{"formula": "CsOsWO6", "sg": "Imma", "xc": "r2SCAN meta-GGA", "2p orbital population per O atom (occupied states)": 4.9, "normalized first moment of the occupied O 2p projected density of states about the VBM [eV]": -4.15}
{"formula": "La2PtZn2", "sg": "C2/m", "xc": "r2SCAN meta-GGA", "5d orbital population per La atom (occupied states)": 2.4, "occupied La 5d band centre relative to EF [eV]": -2.04, "4f orbital population per La atom (occupied states)": 0.2, "occupied La 4f band centre relative to EF [eV]": -1.76, "5d orbital population per Pt atom (occupied states)": 9.0, "occupied Pt 5d band centre relative to EF [eV]": -3.50}
{"formula": "BiIn3Se6", "sg": "P21/m, No. 11", "xc": "r2SCAN+rVV10", "6s orbital population per Bi atom (occupied states)": 1.9, "normalized first moment of the occupied Bi 6s projected density of states about the VBM [eV]": -10.08, "6p orbital population per Bi atom (occupied states)": 2.3, "5s orbital population per In atom (occupied states)": 1.0, "normalized first moment of the occupied In 5s projected density of states about the VBM [eV]": -5.54, "5p orbital population per In atom (occupied states)": 1.6}
{"formula": "SrPdPtIn5", "sg": "Imm2, No. 44", "xc": "r2SCAN meta-GGA", "4d orbital population per Pd atom (occupied states)": 9.4, "occupied Pd 4d band centre relative to EF [eV]": -3.37, "5d orbital population per Pt atom (occupied states)": 9.1, "occupied Pt 5d band centre relative to EF [eV]": -3.41, "5s orbital population per In atom (occupied states)": 1.1, "occupied In 5s band centre relative to EF [eV]": -5.71}
{"formula": "TiFe4P2", "sg": "P42/mnm", "xc": "r2SCAN meta-GGA", "3d orbital population per Ti atom (occupied states)": 3.0, "occupied Ti 3d band centre relative to EF [eV]": -2.16, "3d orbital population per Fe atom (occupied states)": 6.8, "occupied Fe 3d band centre relative to EF [eV]": -2.74, "3p orbital population per P atom (occupied states)": 3.9, "occupied P 3p band centre relative to EF [eV]": -5.37}
{"formula": "HfZrNi", "sg": "Cm, No. 8", "xc": "r2SCAN meta-GGA", "5d orbital population per Hf atom (occupied states)": 3.1, "occupied Hf 5d band centre relative to EF [eV]": -1.86, "4d orbital population per Zr atom (occupied states)": 3.2, "occupied Zr 4d band centre relative to EF [eV]": -1.79, "3d orbital population per Ni atom (occupied states)": 8.8, "occupied Ni 3d band centre relative to EF [eV]": -2.47}
{"formula": "CaAsO3", "sg": "Cmcm, No. 63", "xc": "r2SCAN meta-GGA", "4s orbital population per As atom (occupied states)": 1.0, "occupied As 4s band centre relative to EF [eV]": -8.83, "4p orbital population per As atom (occupied states)": 1.5, "occupied As 4p band centre relative to EF [eV]": -6.00, "2p orbital population per O atom (occupied states)": 5.1, "occupied O 2p band centre relative to EF [eV]": -4.36}
{"formula": "Sc3Pt4Ge4", "sg": "Immm, No. 71", "xc": "r2SCAN meta-GGA", "3d orbital population per Sc atom (occupied states)": 1.8, "occupied Sc 3d band centre relative to EF [eV]": -2.40, "5d orbital population per Pt atom (occupied states)": 9.0, "occupied Pt 5d band centre relative to EF [eV]": -4.15, "4s orbital population per Ge atom (occupied states)": 1.4, "occupied Ge 4s band centre relative to EF [eV]": -9.73}
{"formula": "CsAuPaS3", "sg": "Cmcm, No. 63", "xc": "r2SCAN+rVV10", "5p orbital population per Cs atom (occupied states)": 6.0, "normalized first moment of the occupied Cs 5p projected density of states about the VBM [eV]": -9.44, "5d orbital population per Au atom (occupied states)": 9.5, "normalized first moment of the occupied Au 5d projected density of states about the VBM [eV]": -4.87, "6d orbital population per Pa atom (occupied states)": 2.5, "5f orbital population per Pa atom (occupied states)": 1.9}
{"formula": "La4BiAs2P", "sg": "P2/m, No. 10", "xc": "r2SCAN+rVV10", "5d orbital population per La atom (occupied states)": 1.9, "4f orbital population per La atom (occupied states)": 0.2, "occupied La 4f band centre relative to EF [eV]": -1.21, "6s orbital population per Bi atom (occupied states)": 1.5, "occupied Bi 6s band centre relative to EF [eV]": -10.01, "6p orbital population per Bi atom (occupied states)": 3.7}
{"formula": "ScMg14Zn", "sg": "P4/mmm, No. 123", "xc": "r2SCAN meta-GGA", "3d orbital population per Sc atom (occupied states)": 2.3, "occupied Sc 3d band centre relative to EF [eV]": -1.05, "3d orbital population per Zn atom (occupied states)": 10, "occupied Zn 3d band centre relative to EF [eV]": -7.52}
{"formula": "SnV2Br6", "sg": "C2/m, No. 12", "xc": "r2SCAN+U+rVV10", "5s orbital population per Sn atom (occupied states)": 2.0, "normalized first moment of the occupied Sn 5s projected density of states about the VBM [eV]": -5.56, "5p orbital population per Sn atom (occupied states)": 1.5, "3d orbital population per V atom (occupied states)": 3.7, "normalized first moment of the occupied V 3d projected density of states about the VBM [eV]": -1.09, "4p orbital population per Br atom (occupied states)": 5.4}
{"formula": "CsTlTiSe3", "sg": "C2/m", "xc": "r2SCAN+rVV10", "5p orbital population per Cs atom (occupied states)": 6.0, "normalized first moment of the occupied Cs 5p projected density of states about the VBM [eV]": -7.50, "6s orbital population per Tl atom (occupied states)": 1.9, "normalized first moment of the occupied Tl 6s projected density of states about the VBM [eV]": -3.66, "6p orbital population per Tl atom (occupied states)": 1.0, "3d orbital population per Ti atom (occupied states)": 2.7}
{"formula": "Sc4MgRu2Ga", "sg": "R-3m, No. 166", "xc": "r2SCAN meta-GGA", "3d orbital population per Sc atom (occupied states)": 1.9, "occupied Sc 3d band centre relative to EF [eV]": -1.80, "4d orbital population per Ru atom (occupied states)": 7.6, "occupied Ru 4d band centre relative to EF [eV]": -1.99, "4s orbital population per Ga atom (occupied states)": 1.2, "occupied Ga 4s band centre relative to EF [eV]": -6.77}
{"formula": "SrLa2Sn9", "sg": "P4/mmm", "xc": "r2SCAN meta-GGA", "5p orbital population per Sn atom (occupied states)": 2.5, "occupied Sn 5p band centre relative to EF [eV]": -2.71}
{"formula": "Ba2Sr5Ca4", "sg": "C2/m", "xc": "r2SCAN meta-GGA", "5p orbital population per Ba atom (occupied states)": 6.0, "occupied Ba 5p band centre relative to EF [eV]": -14.54}